DFT results

compound	space group	case	functional	result
8H-ZnS	P63mc	-	DFT (r2SCAN)	compliances at 0 K (S11 + S12) 6.26 1/TPa; compliances at 0 K (S13) -1.89 1/TPa; compliances at 0 K (S33) 8.04 1/TPa
(001)-oriented AlPS4 surface	P-42c, No. 112	top layer 2 S, then AlP	r2SCAN+rVV10	surface energy 0.14 J/m2
Ba3Pd2Sn3	Cmcm, No. 63	-	DFT (r2SCAN)	nearest neighbours (Pd–Sn) 2.73 Å; nearest neighbours (Ba–Pd) 3.39 Å; nearest neighbours (Ba–Sn) 3.41 Å
Y2AgP2O	C2/m, No. 12	-	HSE06+SOC	undoped Seebeck coefficient with scattering by density of states (300 K) -140 μV/K; undoped Seebeck coefficient with scattering by density of states (600 K) -108 μV/K; undoped Seebeck coefficient with scattering by density of states (900 K) -95 μV/K